## MgAs$_{4}$ [P4$_{1}$2$_{1}$2]
r2SCAN + SOC results
remark: The undoped crystal's own electrons and holes change the coefficient by 10 μV/K or more up to 10¹⁸ per cm³ at 900 K, and the second set's often at heavier doping and lower temperature too. Those values hang on the gap, and on giving electrons and holes the same relaxation time. r2SCAN usually makes a gap too narrow. HSE06 gives these bands a gap of 1.45 eV
n$_{i}$ at 600 K: 3.7e+15 cm^-3
n$_{i}$ at 900 K: 2.8e+17 cm^-3